Computed values

- 2H-WS2 (space group P63/mmc), S on W's site: HSE E_ZPL (hole capture, initial charge -1) 0.93 eV, reorganization energy for hole capture by the q = -1 defect 0.04 eV, vertical emission energy for radiative hole capture by the -1 state 0.89 eV, emission FWHM at room temperature for hole capture in charge state -1 0.11 eV
- Ag3NbS4 (space group P-43m, cubic), native S interstitial (S(i)): r2SCAN+rVV10 with HSE06 band edges (remark: further charges may be stable) E_ZPL (hole capture, initial charge -1) 2.11 eV, reorganization energy for hole capture by the q = -1 defect 0.12 eV, average phonon energy for hole capture in charge state -1 35 meV, classical NMP hole-capture barrier (initial charge state -1) 8.13 eV, vertical emission energy for radiative hole capture by the -1 state 1.99 eV, emission FWHM at room temperature for hole capture in charge state -1 0.20 eV